{"formula": "Sc3Ga2Al3N8", "sg": "Cmm2", "xc": "PBEsol0", "calculated lowest direct bandgap [eV]": 4.515}
{"formula": "Ba2HfZrF12", "sg": "C222", "xc": "DFT (PBEsol)", "calculated lowest direct bandgap [eV]": 6.693}
{"formula": "GaAl2BSb4", "sg": "R3m", "xc": "HSE12", "remark": "doubtful", "calculated lowest direct bandgap [eV]": 0.276}
{"formula": "ZnAl4As4S", "sg": "R3m", "xc": "hybrid DFT (HSE06)", "calculated lowest direct bandgap [eV]": 2.272, "directional harmonic mean hole mass ⟨1/mh*⟩⁻¹ [m_0]": 0.327}